First-principles data

magnesium boron nitride (P4/mmm); HSE06 + SOC; undoped Seebeck coefficient at 900 K in the density-of-states scattering model -664 μV/K
chalcopyrite copper indium telluride; r2SCAN + SOC (remark: The undoped crystal's own electrons and holes change the coefficient by 10 μV/K or more up to 10¹⁸ per cm³ at 600 K and up to 10¹⁹ at 900 K, and the second set's often at heavier doping and lower temperature too. Those values, of which some even have their sign reversed, hang on the gap, and on giving electrons and holes the same relaxation time. r2SCAN usually makes a gap too narrow. HSE06 gives these bands a gap of 0.80 eV); undoped Seebeck coefficient at 300 K in the density-of-states scattering model -480 μV/K; undoped Seebeck coefficient at 600 K in the density-of-states scattering model -232 μV/K; undoped Seebeck coefficient at 900 K in the density-of-states scattering model -160 μV/K
Tl$_{4}$O$_{3}$ (P2$_{1}$/m); HSE06 + SOC; undoped Seebeck coefficient at 600 K in the density-of-states scattering model -942 μV/K; undoped Seebeck coefficient at 900 K in the density-of-states scattering model -658 μV/K
BiOSe (I4/mmm); HSE06 + SOC; undoped Seebeck coefficient at 600 K in the density-of-states scattering model -713 μV/K; undoped Seebeck coefficient at 900 K in the density-of-states scattering model -486 μV/K
Ag2CdSiSe2S2 (C2); HSE06 + SOC; undoped Seebeck coefficient at 900 K in the density-of-states scattering model -940 μV/K
In$_{2}$SiS$_{3}$ (P-1); HSE06 + SOC; undoped Seebeck coefficient at 600 K in the density-of-states scattering model 347 μV/K; undoped Seebeck coefficient at 900 K in the density-of-states scattering model 293 μV/K
TaMoN (P4/nmm); r2SCAN + SOC (remark: The undoped crystal's own electrons and holes change the coefficient by 10 μV/K or more up to 10²¹ per cm³ at 300 K, up to 10²¹ at 600 K and up to 10²¹ at 900 K, and the second set's often at heavier doping and lower temperature too. Those values hang on the overlap, and on giving electrons and holes the same relaxation time. r2SCAN can close a real gap. HSE06 gives these bands no gap); undoped Seebeck coefficient at 300 K in the density-of-states scattering model 8 μV/K; undoped Seebeck coefficient at 600 K in the density-of-states scattering model 16 μV/K; undoped Seebeck coefficient at 900 K in the density-of-states scattering model 19 μV/K
α-strontium disilicide; r2SCAN + SOC (remark: The undoped crystal's own electrons and holes change the coefficient by 10 μV/K or more up to 10²⁰ per cm³ at 300 K, up to 10²⁰ at 600 K and up to 10²⁰ at 900 K, and the second set's often at heavier doping and lower temperature too. Those values hang on the overlap, and on giving electrons and holes the same relaxation time. r2SCAN can close a real gap. HSE06 gives these bands a gap of 0.05 eV); undoped Seebeck coefficient at 300 K in the density-of-states scattering model 91 μV/K; undoped Seebeck coefficient at 600 K in the density-of-states scattering model 72 μV/K; undoped Seebeck coefficient at 900 K in the density-of-states scattering model 73 μV/K
Ga$_{2}$TeSe$_{2}$ (I4$_{1}$md); r2SCAN + SOC; undoped Seebeck coefficient at 900 K in the density-of-states scattering model -444 μV/K
InSe$_{2}$ (C2/m); HSE06 + SOC; undoped Seebeck coefficient at 600 K in the density-of-states scattering model -715 μV/K; undoped Seebeck coefficient at 900 K in the density-of-states scattering model -475 μV/K
ZnIn$_{4}$P$_{4}$S (R3m); HSE06 + SOC; undoped Seebeck coefficient at 900 K in the density-of-states scattering model -760 μV/K
ScSe$_{2}$ (C2/m); HSE06 + SOC; undoped Seebeck coefficient at 900 K in the density-of-states scattering model -608 μV/K
Ag2CdSnTe3S (Cm); HSE06 + SOC; undoped Seebeck coefficient at 300 K in the density-of-states scattering model -907 μV/K; undoped Seebeck coefficient at 600 K in the density-of-states scattering model -481 μV/K; undoped Seebeck coefficient at 900 K in the density-of-states scattering model -320 μV/K
Ba4BiSbO (I4mm); r2SCAN + SOC (remark: The undoped crystal's own electrons and holes change the coefficient by 10 μV/K or more up to 10¹⁹ per cm³ at 900 K, and the second set's often at heavier doping and lower temperature too. Those values hang on the gap, and on giving electrons and holes the same relaxation time. r2SCAN usually makes a gap too narrow. HSE06 gives these bands a gap of 0.70 eV); undoped Seebeck coefficient at 300 K in the density-of-states scattering model -157 μV/K; undoped Seebeck coefficient at 600 K in the density-of-states scattering model -125 μV/K; undoped Seebeck coefficient at 900 K in the density-of-states scattering model -99 μV/K
ordered ZrTe$_{0.5}$S$_{1.5}$ (C2/m); r2SCAN + SOC (remark: The undoped crystal's own electrons and holes change the coefficient by 10 μV/K or more up to 10¹⁹ per cm³ at 300 K, up to 10²⁰ at 600 K and up to 10²⁰ at 900 K, and the second set's often at heavier doping and lower temperature too. Those values hang on the gap, and on giving electrons and holes the same relaxation time. r2SCAN usually makes a gap too narrow. HSE06 gives these bands a gap of 0.39 eV); undoped Seebeck coefficient at 300 K in the density-of-states scattering model 223 μV/K; undoped Seebeck coefficient at 600 K in the density-of-states scattering model 166 μV/K; undoped Seebeck coefficient at 900 K in the density-of-states scattering model 136 μV/K
TiBe (Pm-3m); HSE06 + SOC; undoped Seebeck coefficient at 300 K in the density-of-states scattering model 2 μV/K; undoped Seebeck coefficient at 600 K in the density-of-states scattering model 2 μV/K; undoped Seebeck coefficient at 900 K in the density-of-states scattering model 4 μV/K